Computed values

r2SCAN on a learned potential's paths gives interstitial silicon diffusion in orthorhombic Ti₄GeSi₇ (I2₁2₁2₁) (path: the easiest that leads in all three directions) an Em (3D) of 0.52 eV.
r2SCAN on a learned potential's paths gives oxygen diffusion via vacancies in weberite strontium pyroantimonate (ion charge: -2, path: the easiest that leads in all three directions) an Em (3D) of 0.88 eV.
r2SCAN+U on a learned potential's paths gives O migration by the vacancy mechanism in V2WO6 (P42/mnm) (charge: -2, path: the easiest that leads in all three directions) an Em (3D) of 1.43 eV.
r2SCAN+rVV10 on a learned potential's paths predicts that silver diffusion via vacancies in orthorhombic BaAgScTe₂Se (Cmcm) (ion charge: 1, path: the easiest that leads in all three directions) has an Em (3D) of 1.91 eV.
r2SCAN on a learned potential's paths predicts that selenium diffusion via vacancies in hexagonal Nb₃Se₄ (P6₃/m) (path: the easiest that leads in all three directions) has an Em (3D) of 2.91 eV.
r2SCAN on a learned potential's paths gives interstitial aluminum diffusion in chalcopyrite GaAlAs₂ (ion charge: 3, path: the easiest that leads in all three directions) an Em (3D) of 1.04 eV.